1. Pt₂SnSiSe₂ in P2₁, temperature: 900, bands: hse06, carriers: holes, doping: 19: r2SCAN's bands fitted to HSE06's (with spin-orbit coupling) HSE06+SOC band gap of the bands used 0.84 eV
2. HfSe2 in P-3m1, temperature: 600, bands: hse06, carriers: holes, doping: 19: r2SCAN's bands fitted to HSE06's (with spin-orbit coupling) HSE06+SOC band gap of the bands used 0.65 eV
3. Zr10Rh9CuSn2Bi8 in P-4, temperature: 900, bands: hse06, carriers: electrons, doping: 19: r2SCAN's bands fitted to HSE06's (with spin-orbit coupling) HSE06+SOC band gap of the bands used 0.91 eV